| compound | symmetry | functional | result |
|---|---|---|---|
| AlAg2Sc | Fm-3m | PET-OMAD-S (machine-learned potential) | unit cell volume 275.6 Å³; number of atoms in the cell 16 |
| Al8Ge7SiO28 | P1 | HSE06 | unit cell volume 502.0 Å³; number of formula units Z 1 |
| Co2ZrSi2 | I4/mmm | rev-vdW-DF2 | unit cell volume (10 atoms) 134.4 Å³ |
| GeC | P-6m2 | LDA | unit cell volume (4 atoms) 59.79 Å³; volume per atom 14.95 Å³ |